[the Bethe-Salpeter equation (on r2SCAN's bands, from G0W0's gap)] CsS₂O₃ in C2, gap: G0W0: calculated E_opt (lowest bright exciton, QP gap from G0W0) = 5.42 eV